DFT results

With r²SCAN, we obtain for Be3Cu5S6Se2 (space group P3m1) (remark: without LO-TO splitting) a top optical phonon of 561 cm-1.

Calculations on Ca4BiPO (space group I4mm) with r²SCAN (remark: without LO-TO splitting) yield a top optical phonon of 378 cm-1.

Calculations on In3GaSe2S2 (space group Cm) with rVV10 (remark: without LO-TO splitting) yield a top optical phonon of 269 cm-1.

Calculations on ordered Sn0.3Si0.7 (space group I-4m2) (biaxial ε∥ = -1%, (001) plane) with PBEsol (remark: without LO-TO splitting) yield a top optical phonon of 468 cm-1.